Simulation summary

| Formula | Space group | Method | Result |
|---|---|---|---|
| Al2TlRbO4 | Pbca | r²SCAN | unit cell volume 990.1 Å³; number of atoms in the cell 64 |
| SnGeSiN4 | P2_1/m | MACE-MPA-0+D3(BJ) (machine-learned potential) | unit-cell volume 183.4 Å³; number of atoms in the cell 14; volume per atom 13.10 Å³ |